Calculated properties

1. PrNa₃Cl₆ in #146: r²SCAN+rVV10 electron band mass 4.50 m_0
2. C₁₄H₁₂Cl₂O₂ in #2: r²SCAN+rVV10 electron band mass 7.30 m_0
3. HfSc₂SrO₆ in #148: LDA (remark: doubtful) electron band mass 1.53 m_0
4. Cr₃SbP₆O₂₄ in #1: r²SCAN+U electron band mass 19.00 m_0
5. Cs₅SbO₄F₂ in #38: r²SCAN+rVV10 electron band mass 0.52 m_0
6. orthorhombic ZnGeN₂ in #33, -1% uniaxial strain along [001]: r²SCAN electron band mass 0.20 m_0
7. WYBa₂O₆ in #166: r²SCAN+U electron band mass 0.95 m_0
8. CoMnTiSi in #216: r²SCAN electron band mass 2.20 m_0
9. Pb(SeO3)2 in P21/c: r²SCAN electron band mass 0.74 m_0
10. NbSeS in #186: r²SCAN+rVV10 electron band mass 3.10 m_0
11. VRhRbCl₆ in #149: r²SCAN+U+rVV10 electron band mass 10.00 m_0
12. NdBaLiS₃ in #62: r²SCAN+rVV10 electron band mass 0.50 m_0
13. C₂H₂F₃NO in #19: r²SCAN+rVV10 electron band mass 13.00 m_0
14. TiHfSr₂O₆ in #225: r²SCAN electron band mass 0.78 m_0
15. Y₃Ga₂N₅ in #160: PBEsol electron band mass 0.17 m_0
16. C₅H₅NO₃ in #2: rVV10 (remark: doubtful) electron band mass 3.12 m_0
17. GaAgSTe in #24: r²SCAN electron band mass 0.13 m_0
18. PrC₆N₉ in #63: r²SCAN electron band mass 1.40 m_0
19. PdZr₂S₆ in #2: LDA (remark: doubtful) electron band mass 0.40 m_0
20. GaInSc₂O₆ in #146, -0.75% uniaxial strain along [11-20]: r²SCAN electron band mass 0.43 m_0
21. CI₂Se₄ in #33, at 6 GPa: HISS (remark: doubtful) electron band mass 0.35 m_0
22. V₂YK₃O₈ in #164: r²SCAN electron band mass 1.80 m_0
23. MnZn₂S₃ in #9: r²SCAN electron band mass 0.86 m_0
24. Al₂BaS₄ in #97: r²SCAN electron band mass 0.64 m_0
25. PbSbO2I in Cmcm: r²SCAN electron band mass 0.36 m_0
26. LiY2MnS5 in Cmc21: r²SCAN electron band mass 0.75 m_0
27. SrFeCmO₄ in #107: r²SCAN+U electron band mass 15.00 m_0
28. Sn₂InCs₂Br₇ in #139: r²SCAN+rVV10 electron band mass 0.27 m_0
29. Zr₂CoSrN₄ in #63: r²SCAN electron band mass 1.30 m_0
30. Ga₂MgS₄ in #111: SOGGA electron band mass 0.23 m_0
31. C₃₄H₂₆F₂N₁₀O₄Pd in #2: r²SCAN+rVV10 electron band mass 10.00 m_0
32. Be₃CdSeTe₃ in #38: r²SCAN electron band mass 0.22 m_0